- Zr7N6F2 [P-3m1]: r2SCAN volume of the unit cell 188.7 Å³, number of formula units Z 1, volume per atom 12.58 Å³
- Ti2IrB2 [P4/mbm]: optB86b-vdW volume of the unit cell (Z = 2) 110.7 Å³
- Li2AgP2O7 [C2/c]: r2SCAN cell volume (Z = 4) 625.0 Å³, volume per atom 13.02 Å³
- ordered SnSe1.5Te0.5 [P3m1]: r2SCAN+D3(BJ) cell volume (6 atoms) 161.4 Å³
- ordered Ta0.5Nb0.5N [P-3m1]: PBEsol unit cell volume 83.42 Å³, number of atoms in the cell 8
- Mn2GeN3 [Cmc2_1]: r2SCAN cell volume V (Z = 4) 280.1 Å³, volume per atom 11.67 Å³
- ordered Hg0.5Mg0.5Te [R3m]: SevenNet-0+D3(BJ) (machine-learned potential) unit cell volume (hexagonal axes) 408.4 Å³, number of atoms in the cell 12
- MgSeO4 [Cmcm]: r2SCAN unit cell volume 290.1 Å³, number of formula units Z 4, volume per atom 12.09 Å³
- PbY2ZrO6 [R32]: PBEsol unit-cell volume (hexagonal axes, Z = 3) 440.9 Å³
- MgAu2GeS4 [I-4]: PBEsol volume of the conventional unit cell 344.2 Å³, number of formula units Z 2, volume per atom 21.51 Å³
- La2TaNbO8 [C2]: r2SCAN volume of the conventional unit cell (24 atoms) 332.4 Å³, volume per atom 13.85 Å³
- Na2TiWO6 [P31c]: HSE06 unit cell volume (20 atoms) 247.2 Å³
- NaSnCl3 [R3c]: r2SCAN volume of the conventional unit cell (hexagonal axes, 30 atoms) 906.3 Å³, volume per atom 30.21 Å³
- Cd4Zn7CoMo12O48 [P1]: r2SCAN+U cell volume V (72 atoms) 1014 Å³
- HfTi2WN4 [Pmm2]: PBEsol cell volume V (8 atoms) 79.54 Å³
- Na2CaHg [P4mm]: r2SCAN+rVV10 cell volume V 377.3 Å³, number of formula units Z 3, volume per atom 31.44 Å³
- Ti [Fm-3m]: GFN1-xTB (tight binding) volume of the conventional unit cell 73.47 Å³, number of atoms in the cell 4, volume per atom 18.37 Å³
- Tl3AsSe3 [R3m]: PBEsol conventional cell volume (hexagonal axes) 584.7 Å³, number of formula units Z 3
- Pt6CuIn [P4/mmm]: r2SCAN unit cell volume 122.6 Å³, number of formula units Z 1, volume per atom 15.32 Å³
- Au2CdGeTe4 [I-42m]: GAM volume of the unit cell 554.7 Å³, number of formula units Z 2
- SnSi3O8 [P2/m]: rigid-ion Morse (force field) unit cell volume 110.2 Å³, number of formula units Z 1, volume per atom 9.181 Å³
- In3AlP3Sb [Cm]: MACE-MPA-0+D3(BJ) (machine-learned potential) volume of the conventional unit cell 418.4 Å³, number of formula units Z 2
- ordered Ba0.25Sr0.75Al2 [P3m1]: OFR2 volume of the conventional unit cell (12 atoms) 284.9 Å³
- Fe3Ni2 [P4/mmm]: r2SCAN conventional cell volume 113.3 Å³, number of atoms in the cell 10, volume per atom 11.33 Å³
- Mg3WN4 [Pmn21]: r2SCAN conventional cell volume (Z = 2) 205.6 Å³, volume per atom 12.85 Å³
- ilmenite-type KSbO3: r2SCAN volume of the unit cell (hexagonal axes) 461.8 Å³, number of atoms in the cell 30
- TiFeCoIn [F-43m]: r2SCAN unit-cell volume (16 atoms) 217.1 Å³
- Sn3STe2Se3 [P1]: HSE06+D3(BJ) unit-cell volume 235.0 Å³, number of atoms in the cell 9
- YTa(AsO4)2(SO4) [Cc]: r2SCAN cell volume V (68 atoms) 1117 Å³
- TiNbNi2Zn2 [P-3m1]: r2SCAN+rVV10 volume of the conventional unit cell (6 atoms) 79.35 Å³
- CuZn3SbO6 [R-3c]: MACE-MPA-0 (machine-learned potential) unit-cell volume (hexagonal axes, Z = 6) 827.9 Å³, volume per atom 12.54 Å³
- CrB-type YSi: RPBE unit cell volume (Z = 4) 177.4 Å³, volume per atom 22.17 Å³